{"compound": "rhombohedral Na9ScMo6O24", "space_group": "#148", "method": "DFT (r2SCAN)", "unit cell volume (hexagonal axes) [Å³]": 3686, "number of atoms in the cell": 240, "volume per atom [Å³]": 15.36}
{"compound": "cubic TlWO3", "space_group": "#221", "method": "DFT (r2SCAN)", "unit cell volume (Z = 1) [Å³]": 63.25, "volume per atom [Å³]": 12.65}
{"compound": "W2Ni3Si", "space_group": "P63/mmc", "method": "DFT (r2SCAN)", "unit cell volume [Å³]": 144.2, "number of formula units Z": 2}
{"compound": "monoclinic NiRhCu3", "space_group": "#9", "method": "DFT (r2SCAN)", "unit cell volume [Å³]": 236.2, "number of formula units Z": 4}
{"compound": "hexagonal Ti6CuTe2", "space_group": "#189", "method": "DFT (r2SCAN)", "unit cell volume (9 atoms) [Å³]": 158.5, "volume per atom [Å³]": 17.61}
{"compound": "orthorhombic AgCu2BiSe4", "space_group": "#42", "method": "DFT (PBEsol)", "unit cell volume (32 atoms) [Å³]": 777.0, "volume per atom [Å³]": 24.28}
{"compound": "ZrCo4Sn", "space_group": "F-43m", "method": "DFT (r2SCAN)", "unit cell volume [Å³]": 334.1, "number of atoms in the cell": 24}
{"compound": "orthorhombic BaPd2Cd", "space_group": "#59", "method": "DFT (r2SCAN)", "unit cell volume [Å³]": 204.7, "number of atoms in the cell": 8, "volume per atom [Å³]": 25.59}
{"compound": "Ti2NbAl", "space_group": "Fm-3m", "method": "DFT (r2SCAN)", "unit cell volume (Z = 4) [Å³]": 267.7}
{"compound": "wurtzite boron phosphide", "method": "PET-MAD-S 1.6 (machine-learned potential)", "unit cell volume (Z = 2) [Å³]": 46.87}
{"compound": "orthorhombic W7Ag", "space_group": "#65", "method": "PET-MAD-S 1.6 (machine-learned potential)", "unit cell volume (Z = 2) [Å³]": 257.3}
{"compound": "Ca2PdNiZn", "space_group": "Imm2", "method": "r2SCAN-L", "unit cell volume (10 atoms) [Å³]": 202.8}
{"compound": "tetragonal Ba11Sr4CdO16", "space_group": "#139", "method": "r2SCAN0", "unit cell volume [Å³]": 1250, "number of formula units Z": 2, "volume per atom [Å³]": 19.53}
{"compound": "tetragonal TiMoN", "space_group": "#129", "method": "hybrid DFT (HSE06)", "unit cell volume [Å³]": 69.47, "number of formula units Z": 2, "volume per atom [Å³]": 11.58}
{"compound": "rhombohedral C3H12InN", "space_group": "#160", "method": "HSE06+D3(BJ)", "unit cell volume (hexagonal axes, Z = 3) [Å³]": 523.5, "volume per atom [Å³]": 10.26}
{"compound": "monoclinic Ba2Ca4SeS5", "space_group": "#12", "method": "DFT (PBEsol)", "unit cell volume [Å³]": 628.2, "number of formula units Z": 2, "volume per atom [Å³]": 26.18}
{"compound": "FeAsO4", "space_group": "I41md", "method": "DFT (r2SCAN)", "unit cell volume [Å³]": 235.2, "number of atoms in the cell": 24}
{"compound": "LuLiSSe", "space_group": "R-3m", "method": "PET-OMAD-S (machine-learned potential)", "unit cell volume (hexagonal axes) [Å³]": 498.1, "number of formula units Z": 6}
{"compound": "tetragonal Ta3TiW4", "space_group": "#123", "method": "hybrid DFT (HSE06)", "unit cell volume (Z = 1) [Å³]": 132.3}
{"compound": "trigonal CaCrTeO6", "space_group": "#163", "method": "DFT (r2SCAN)", "unit cell volume (18 atoms) [Å³]": 225.5}
{"compound": "cubic dirhodium phosphide", "space_group": "#225", "method": "DFT (r2SCAN)", "unit cell volume (12 atoms) [Å³]": 167.0}
{"compound": "tetragonal SrPt2As2", "space_group": "#129", "method": "DFT (PBEsol)", "unit cell volume [Å³]": 195.9, "number of atoms in the cell": 10, "volume per atom [Å³]": 19.59}
{"compound": "TlAuSe", "space_group": "Cmcm", "method": "vdW-DF-cx", "unit cell volume (Z = 4) [Å³]": 331.3}
{"compound": "orthorhombic CaO3", "space_group": "#41", "method": "DFT (r2SCAN)", "unit cell volume [Å³]": 192.8, "number of formula units Z": 4}
{"compound": "orthorhombic NbRuWTe6", "space_group": "#31", "method": "r2SCAN+rVV10", "unit cell volume [Å³]": 934.9, "number of formula units Z": 4}
{"compound": "hexagonal LaI2F", "space_group": "#194", "method": "r2SCAN+D4", "unit cell volume [Å³]": 254.2, "number of atoms in the cell": 8, "volume per atom [Å³]": 31.77}
{"compound": "CrRh4NiAl2", "space_group": "P4/mmm", "method": "DFT (PBEsol)", "unit cell volume (Z = 1) [Å³]": 103.6}
{"compound": "CaTiIr", "space_group": "P4/nmm", "method": "DFT (PBEsol)", "unit cell volume (Z = 2) [Å³]": 129.1}
{"compound": "monoclinic Cs2SnTe3", "space_group": "#12", "method": "HSE06+D3", "unit cell volume (24 atoms) [Å³]": 1056}
{"compound": "Heusler ScPd2In", "space_group": "#225", "method": "DFT (PBE)", "unit cell volume [Å³]": 285.8, "number of formula units Z": 4}
{"compound": "FePb", "space_group": "Cmmm", "method": "SOGGA11", "unit cell volume (12 atoms) [Å³]": 246.5, "volume per atom [Å³]": 20.54}
{"compound": "high-temperature clinoenstatite (magnesium metasilicate)", "method": "DFT (r2SCAN)", "unit cell volume (40 atoms) [Å³]": 428.9}